Calculations on F$_6$SnSr in Immm, no. 71 with HSE yield a unit-cell volume of 338.3 Å³ and a number of atoms in the cell of 16.

With r²SCAN, we obtain for NiSn$_3$ in P6$_3$/m, no. 176 a cell volume V (Z = 2) of 174.3 Å³ and a volume per atom of 21.78 Å³.